DFT results

HSE06 + spin-orbit coupling predicts that the ZnCdSe (Zn fraction 0.5625)–Zn0.1875Cd0.1875Mg0.625Se heterointerface, (001) orientation, at the in-plane lattice constant of InP has an electron barrier from the first layer into the second of 0.498 eV, a hole barrier from the first layer into the second of 0.512 eV, a calculated first layer's gap of 1.78 eV and a calculated second layer's gap of 2.79 eV.